Simulation summary

## δ-ZrH2 (Fm-3m)
DFT-LDA results
conventional cell volume (12 atoms): 106.2 Å³
volume per atom: 8.852 Å³

## GeBi₂Se₄ (R3m)
rev-vdW-DF2 results
unit-cell volume (hexagonal axes, 21 atoms): 572.6 Å³

## Sn₂CSi (P4̄m2)
TPSS results
unit cell volume: 86.99 Å³
number of formula units Z: 1

## rock-salt LaSe (Fm3̄m)
DFT (PBE) results
unit cell volume (8 atoms): 227.6 Å³

## AlB2-type LuB2 (P6/mmm)
optB86b-vdW results
volume of the conventional unit cell: 33.21 Å³
number of atoms in the cell: 3
volume per atom: 11.07 Å³

## ZrAu₄ (I4/m)
PET-OMAD-S (machine-learned potential) results
unit cell volume: 174.8 Å³
number of atoms in the cell: 10

## NiAl (P2₁3)
HISS+SOC results
unit-cell volume (8 atoms): 94.54 Å³
volume per atom: 11.82 Å³

## Mg₁₄HgCdO₁₆ (P4/mmm)
hybrid DFT (HSE06) results
volume of the conventional unit cell: 319.4 Å³
number of atoms in the cell: 32
volume per atom: 9.980 Å³

## WMnFeGa (P4₂22)
MACE-MPA-0 (machine-learned potential) results
cell volume: 209.2 Å³
number of formula units Z: 4

## AgSn (Pm3̄m)
DFT (r2SCAN) results
cell volume V: 44.16 Å³
number of formula units Z: 1

## MoTe2 (P21/m)
PBE+D3(BJ) results
cell volume V: 290.8 Å³
number of formula units Z: 4
volume per atom: 24.23 Å³

## Fe2GaV (Fm-3m)
hybrid DFT (HSE06) results
unit cell volume (16 atoms): 179.7 Å³
volume per atom: 11.23 Å³

## Ge₂N₂O (Cmc2₁)
SevenNet-l3i5 (machine-learned potential) results
volume of the conventional unit cell (Z = 4): 284.0 Å³

## PdGe₃P₂ (P1)
r2SCAN+D3(BJ)-ATM results
cell volume: 221.6 Å³
number of formula units Z: 2

## MgCd3Zn2Se6 (Cm)
DFT (r2SCAN) results
unit cell volume: 632.0 Å³
number of formula units Z: 2
volume per atom: 26.33 Å³

## Ru₂Pd₃Sb₅ (Pnma)
r2SCAN+rVV10 results
conventional cell volume: 770.4 Å³
number of formula units Z: 4

## CeNdBr5 (P21/m)
r2SCAN+rVV10 results
cell volume (14 atoms): 435.4 Å³

## RbKCdSn (Amm2)
PET-OMat-S (machine-learned potential) results
volume of the conventional unit cell: 660.0 Å³
number of atoms in the cell: 16

## Ge₃CSi₆ (Cm)
GFN1-xTB (tight binding) results
volume of the unit cell (20 atoms): 408.1 Å³
volume per atom: 20.40 Å³

## MoTeO6 (Pmn21)
rev-vdW-DF2 results
cell volume: 195.1 Å³
number of atoms in the cell: 16

## LuNbO4 (I41/amd)
DFT (PBEsol) results
unit cell volume (Z = 4): 334.0 Å³

## α-Sn (Fd-3m)
PET-MAD-S 1.6 (machine-learned potential) results
cell volume: 285.0 Å³
number of atoms in the cell: 8
volume per atom: 35.63 Å³

## HfTaB₂ (P4/mmm)
MACE-MPA-0 (machine-learned potential) results
unit-cell volume (Z = 1): 52.63 Å³

## YCo2In (Pmma)
DFT (r2SCAN) results
remark: doubtful
conventional cell volume: 145.2 Å³
number of atoms in the cell: 8

## KLaTi₂O₆ (Amm2)
SCAN results
unit cell volume: 238.3 Å³
number of formula units Z: 2

## Zr6Co6Li2Ni (Immm)
DFT (r2SCAN) results
volume of the unit cell: 460.3 Å³
number of formula units Z: 2
volume per atom: 15.34 Å³

## Al₂CTe (I4̄2d)
MACE-MPA-0 (machine-learned potential) results
volume of the conventional unit cell: 300.1 Å³
number of formula units Z: 4

## Mg2Cd2Zn3HgTe8 (Cm)
DFT (PBE) results
cell volume: 1064 Å³
number of atoms in the cell: 32

## Hf₁₃Mo₃N₁₆ (R3m)
DFT (r2SCAN) results
unit cell volume (hexagonal axes): 1090 Å³
number of formula units Z: 3
volume per atom: 11.35 Å³

## KCN5O2 (Cc)
DFT (r2SCAN) results
conventional cell volume (Z = 4): 497.2 Å³

## Au₂Ag₆P (Immm)
DFT (PBEsol) results
cell volume (Z = 2): 297.8 Å³

## RbZnCoH₆ (P312)
HSEsol results
unit cell volume: 100.2 Å³
number of atoms in the cell: 9